{"compound": "hexagonal Cu2Ba2AsP", "space_group": "No. 187", "method": "r2SCAN", "colour CIELAB (L*)": 71, "colour CIELAB (a*)": -1, "colour CIELAB (b*)": 5, "colour CIELAB (C*)": 5}
{"compound": "orthorhombic InPtSc", "space_group": "No. 62", "method": "r2SCAN", "colour CIELAB (L*)": 77, "colour CIELAB (a*)": -1, "colour CIELAB (b*)": 3, "colour CIELAB (C*)": 3}
{"compound": "monoclinic RhCoSe4", "space_group": "No. 10", "method": "r2SCAN+rVV10", "colour CIELAB (L*)": 75, "colour CIELAB (a*)": -1, "colour CIELAB (b*)": -1, "colour CIELAB (C*)": 2}
{"compound": "orthorhombic CuRh4Hf3", "space_group": "No. 47", "method": "r2SCAN", "colour CIELAB (L*)": 76, "colour CIELAB (a*)": -2, "colour CIELAB (b*)": 2, "colour CIELAB (C*)": 3}
{"compound": "cubic FeMnNb2", "space_group": "No. 225", "method": "r2SCAN", "colour CIELAB (L*)": 83, "colour CIELAB (a*)": -1, "colour CIELAB (b*)": 4, "colour CIELAB (C*)": 4}
{"compound": "cubic Au6Sr2Si", "space_group": "No. 225", "method": "r2SCAN", "colour CIELAB (L*)": 81, "colour CIELAB (a*)": -1, "colour CIELAB (b*)": -6, "colour CIELAB (C*)": 6}
{"compound": "BiP", "space_group": "C2/m", "method": "r2SCAN+rVV10", "colour CIELAB (L*)": 78, "colour CIELAB (a*)": 1, "colour CIELAB (b*)": 3, "colour CIELAB (C*)": 3}
{"compound": "orthorhombic Ga7Zn5Ba", "space_group": "No. 44", "method": "r2SCAN", "colour CIELAB (L*)": 92, "colour CIELAB (a*)": 0.00, "colour CIELAB (b*)": -1, "colour CIELAB (C*)": 1}
{"compound": "rhombohedral Zn17Yb2", "space_group": "No. 166", "method": "r2SCAN", "colour CIELAB (L*)": 83, "colour CIELAB (a*)": 0.00, "colour CIELAB (b*)": -5, "colour CIELAB (C*)": 5}
{"compound": "Pd2SnSi", "space_group": "P21/m", "method": "r2SCAN", "colour CIELAB (L*)": 79, "colour CIELAB (a*)": -1, "colour CIELAB (b*)": 4, "colour CIELAB (C*)": 4}
{"compound": "cubic Cr3Mo", "space_group": "No. 225", "method": "r2SCAN", "colour CIELAB (L*)": 82, "colour CIELAB (a*)": -1, "colour CIELAB (b*)": 0.00, "colour CIELAB (C*)": 1}
{"compound": "orthorhombic In5Pt2Y", "space_group": "No. 71", "method": "r2SCAN", "colour CIELAB (L*)": 84, "colour CIELAB (a*)": -3, "colour CIELAB (b*)": 2, "colour CIELAB (C*)": 3}
{"compound": "hexagonal Ga3IrLa3Si2", "space_group": "No. 189", "method": "r2SCAN", "colour CIELAB (L*)": 78, "colour CIELAB (a*)": -2, "colour CIELAB (b*)": 0.00, "colour CIELAB (C*)": 2}
{"compound": "Nb4InGaB2", "space_group": "P-6m2", "method": "r2SCAN", "colour CIELAB (L*)": 73, "colour CIELAB (a*)": 2, "colour CIELAB (b*)": -3, "colour CIELAB (C*)": 4}
{"compound": "ScHf2Pd2", "space_group": "P4/mbm", "method": "r2SCAN", "colour CIELAB (L*)": 81, "colour CIELAB (a*)": -3, "colour CIELAB (b*)": 14, "colour CIELAB (C*)": 14}
{"compound": "tetragonal Zn4Ag2Ba", "space_group": "No. 139", "method": "r2SCAN", "colour CIELAB (L*)": 82, "colour CIELAB (a*)": -1, "colour CIELAB (b*)": -5, "colour CIELAB (C*)": 5}
{"compound": "tetragonal In3AuPd4", "space_group": "No. 123", "method": "r2SCAN", "colour CIELAB (L*)": 74, "colour CIELAB (a*)": 13, "colour CIELAB (b*)": 9, "colour CIELAB (C*)": 15}
{"compound": "tetragonal Ni12NbSi3", "space_group": "No. 123", "method": "r2SCAN", "colour CIELAB (L*)": 84, "colour CIELAB (a*)": 1, "colour CIELAB (b*)": 5, "colour CIELAB (C*)": 5}
{"compound": "cubic Ru4Cu3O12", "space_group": "No. 204", "method": "r2SCAN+U", "colour CIELAB (L*)": 62, "colour CIELAB (a*)": 2, "colour CIELAB (b*)": -5, "colour CIELAB (C*)": 5}
{"compound": "Mg2TcGa3", "space_group": "R-3m", "method": "r2SCAN", "colour CIELAB (L*)": 72, "colour CIELAB (a*)": 2, "colour CIELAB (b*)": -2, "colour CIELAB (C*)": 3}
{"compound": "tetragonal AuMg8", "space_group": "No. 139", "method": "r2SCAN", "colour CIELAB (L*)": 95, "colour CIELAB (a*)": 0.00, "colour CIELAB (b*)": 0.00, "colour CIELAB (C*)": 1}
{"compound": "trigonal W4V2Ta3", "space_group": "No. 164", "method": "r2SCAN", "colour CIELAB (L*)": 80, "colour CIELAB (a*)": 1, "colour CIELAB (b*)": 1, "colour CIELAB (C*)": 2}
{"compound": "MgHf2Zr", "space_group": "P4/mmm", "method": "r2SCAN", "colour CIELAB (L*)": 80, "colour CIELAB (a*)": 4, "colour CIELAB (b*)": 2, "colour CIELAB (C*)": 4}
{"compound": "orthorhombic Ga4LaSr", "space_group": "No. 71", "method": "r2SCAN", "colour CIELAB (L*)": 71, "colour CIELAB (a*)": 5, "colour CIELAB (b*)": -5, "colour CIELAB (C*)": 7}
{"compound": "SmOs4B4", "space_group": "P42/n", "method": "r2SCAN", "colour CIELAB (L*)": 75, "colour CIELAB (a*)": 0.00, "colour CIELAB (b*)": 1, "colour CIELAB (C*)": 1}
{"compound": "monoclinic Bi2Y4AsS", "space_group": "No. 10", "method": "r2SCAN+rVV10", "colour CIELAB (L*)": 65, "colour CIELAB (a*)": 1, "colour CIELAB (b*)": -5, "colour CIELAB (C*)": 5}
{"compound": "tetragonal AgRh2La2", "space_group": "No. 127", "method": "r2SCAN", "colour CIELAB (L*)": 79, "colour CIELAB (a*)": -1, "colour CIELAB (b*)": 2, "colour CIELAB (C*)": 3}
{"compound": "tetragonal BiPd5Sb", "space_group": "No. 123", "method": "r2SCAN", "colour CIELAB (L*)": 80, "colour CIELAB (a*)": 2, "colour CIELAB (b*)": 7, "colour CIELAB (C*)": 7}
{"compound": "hexagonal Sn3Zn6Sc2", "space_group": "No. 189", "method": "r2SCAN", "colour CIELAB (L*)": 84, "colour CIELAB (a*)": 1, "colour CIELAB (b*)": 0.00, "colour CIELAB (C*)": 1}
{"compound": "monoclinic CuGeSe3", "space_group": "No. 12", "method": "r2SCAN+rVV10", "colour CIELAB (L*)": 63, "colour CIELAB (a*)": 4, "colour CIELAB (b*)": 1, "colour CIELAB (C*)": 4}
{"compound": "tetragonal BePdLaN", "space_group": "No. 129", "method": "r2SCAN", "colour CIELAB (L*)": 66, "colour CIELAB (a*)": 0.00, "colour CIELAB (b*)": -2, "colour CIELAB (C*)": 2}
{"compound": "rhombohedral InPt8Ba3", "space_group": "No. 160", "method": "r2SCAN", "colour CIELAB (L*)": 79, "colour CIELAB (a*)": 0.00, "colour CIELAB (b*)": 5, "colour CIELAB (C*)": 5}